First-principles data

Formula & Space group & Theory & Remark & Result \\
\hline
Co3CuInBi & P3m1 & vdW-DF-cx & another spin order may be lower & magnetic moment 1.51 μB per formula unit \\
ScFeC2 & Amm2 & DFT (PBEsol) & other calculations of this phase find no net moment & net magnetic moment per f.u. 0.82 Bohr magnetons \\
Ni2NbO5 & Cc & r²SCAN+U & - & net moment 3.00 μB/formula unit \\
Cs4Ni2Ti2O9 & C2 & r²SCAN+U & - & magnetic moment 0.00 μB per formula unit \\